| Crystal | Space group | Functional | Result |
|---|---|---|---|
| CoNiGa2 | Cmcm | r2SCAN | energy above hull (E_hull) 35 meV per atom; atomisation energy per atom 4.04 eV/atom; DOS(EF) 0.24 per eV per atom; Sommerfeld constant without mass enhancement 2.24 mJ/(mol K²); density ρ 8.96 g/cm³ |
| Ni2InSn | P-6m2 | PBEsol+DMFT | Sommerfeld coefficient γ 5.336 mJ/(mol K²) |
| MgScCo3Ni | R3m | PBEsol+DMFT | Sommerfeld coefficient γ 56.202 mJ/(mol K²) |
| La2Cu3Ge | Fmmm | r2SCAN | energy above hull (E_hull) 45 meV per atom; atomisation energy per atom 4.33 eV/atom; DOS(EF) 0.63 per eV per atom; Sommerfeld constant without mass enhancement 8.82 mJ/(mol K²); density ρ 6.96 g/cm³ |